Task: estimate the r2SCAN result for GaAl3NAs3 (R3m).
Answer: density of states within about 0.2 eV of the Fermi level 0.054 states/eV per atom

Task: estimate the BEEF-vdW result for a (100) surface slab of ZrRh2 (about 11 Å thick).
Answer: density of states within about 0.2 eV of the Fermi level 0.834 states/eV per atom

Q: What does LDA give for the (100) surface plane of LaPd2SbP (P4/nmm) (4.5 Å film)?
A: The density of states within about 0.2 eV of the Fermi level is 0.557 states/eV per atom.

Q: What does optB86b-vdW give for Ta2Mn3Al (P4/mmm) (-3.6% biaxial strain in the (110) plane, other dimensions held)?
A: The density of states within about 0.2 eV of the Fermi level is 0.884 states/eV per atom, the spin polarisation near the Fermi level is -62.86 %, the largest spin moment on one atom is 0.739 μB, the energy relative to the unstrained cell is 60.84 meV/atom and the mean in-plane stress, positive in tension is -21.79 GPa.